{"formula": "tetragonal Zn3Ba2As2O2", "sg": "I4/mmm, #139", "case": "p-type carriers", "xc": "HSE06 + SOC", "Seebeck coefficient at 600 K (doping 1e+18 per cm³) [μV/K]": 556, "Seebeck coefficient at 600 K (doping 1e+19 per cm³) [μV/K]": 362, "Seebeck coefficient at 600 K (doping 1e+20 per cm³) [μV/K]": 191, "Seebeck coefficient at 600 K (doping 1e+21 per cm³) [μV/K]": 73}
{"formula": "ordered Hf0.5Zr0.5O2", "sg": "Pc, #7", "case": "Ta_Hf–Sc_Hf, alloy in an ordered configuration", "xc": "HSE06", "remark": "the host may rearrange around Sc_Hf(+1)", "binding energy (positive if they attract) (Fermi level at the host's own trapped hole's level) [eV]": -0.09}
{"formula": "NiAl(110) (Pm-3m)/HfO2(10-1) (P21/c) interface", "xc": "r2SCAN+rVV10", "remark": "this method failed a lab check: work of separation", "work of separation [J/m²]": 1.50}
{"formula": "triclinic C14H21NO4", "sg": "P-1, #2", "xc": "r2SCAN+rVV10", "gap slope with pressure [meV/GPa]": -43.0, "theoretical gap slope with log volume [eV]": 0.49, "theoretical least direct gap slope with log volume [eV]": 0.44, "hydrostatic bulk modulus [GPa]": 11.4}
{"formula": "rhombohedral Bi2Cr3", "sg": "R-3m, #166", "xc": "LDA", "volume [Å³/atom]": 18}
{"formula": "tetragonal In6ZnK", "sg": "P4/mmm, #123", "xc": "r2SCAN", "resistivity times mean free path along worst axis [×10⁻¹⁶ Ω m²]": 48.4}
{"formula": "Mg4SnSi", "sg": "R-3m", "xc": "r2SCAN", "theoretical least direct gap with spin-orbit coupling [eV]": 0.85}
{"formula": "barytocalcite Ba0.5Ca0.5CO3", "case": "point defect V_O, 4f site at (0.35, 0.54, 0.11)", "xc": "r2SCAN with HSE06 band edges", "zero phonon line (electron capture at charge +1) [eV]": 4.37, "relaxation energy (electron capture at charge +1) [eV]": 1.82, "mean phonon energy (electron capture at charge +1) [meV]": 104, "classical barrier to nonradiative capture (electron capture at charge +1) [eV]": 0.89, "emission peak if radiative (electron capture at charge +1) [eV]": 2.55, "emission width at 300 K (electron capture at charge +1) [eV]": 1.04}